With r²SCAN+rVV10 with HSE06 band edges, we obtain for a titanium carbide (100) [Fm-3m]/Cu2HgSiS4(010) [Pmn2_1] Schottky contact (remark: this method failed a lab check: a barrier's change between two metals on one substrate) an electron barrier of 0.951 eV and a hole barrier of 0.689 eV.
Calculations on Pnma NiGe(001) on R-3c Al2O3(01-12) with r²SCAN+rVV10 with HSE06 band edges (remark: this method failed a lab check: a barrier's change between two metals on one substrate) yield an electron barrier of 3.72 eV and a hole barrier of 4.47 eV.
Calculations on H interstitial at the Au(001)/β-Ga2O3(100) interface (2.83×10¹⁴ per cm²) with HSE06 hybrid DFT (remark: a lone dopant may differ; an idealized interface; the same calculation in r2SCAN failed its lab check on Si and Ge) yield an electron barrier of 0.69 eV and a hole barrier of 3.49 eV.
Calculations on a platinum manganese (110) [P4/mmm]/RbHoSe2(10-14) [R-3m] Schottky contact, fit 2 with r²SCAN+rVV10 with HSE06 band edges (remark: this method failed a lab check: a barrier's change between two metals on one substrate; 4f levels left out) yield an electron barrier of 0.923 eV and a hole barrier of 1.64 eV.
Calculations on a TiRu(110) [Pm-3m]/boron phosphide (110) [F-43m] Schottky contact with r²SCAN+rVV10 with HSE06 band edges (remark: this method failed a lab check: a barrier's change between two metals on one substrate) yield an electron barrier of 0.97 eV and a hole barrier of 0.98 eV.
Calculations on the silicon(001)/ditantalum silicide interface, with interfacial Sn with r²SCAN with HSE06 band edges (remark: this method failed its lab check) yield an electron barrier of 0.35 eV and a hole barrier of 0.77 eV.
Calculations on Tm on AlGaAs2(110) with r²SCAN with HSE06 band edges (remark: this method failed a lab check: a barrier's change between two contacts on one III–V crystal; this method failed a lab check: a barrier's change between two nitrides or other such compounds on Si or Ge; 4f levels left out) yield an electron barrier of 0.74 eV and a hole barrier of 1.00 eV.
With r²SCAN+rVV10 with HSE06 band edges, we obtain for a tungsten mononitride (0001) [P-6m2]/alumina(0001) [R-3c] Schottky contact (remark: this method failed a lab check: a barrier's change between two metals on one substrate) an electron barrier of 2.80 eV and a hole barrier of 5.40 eV.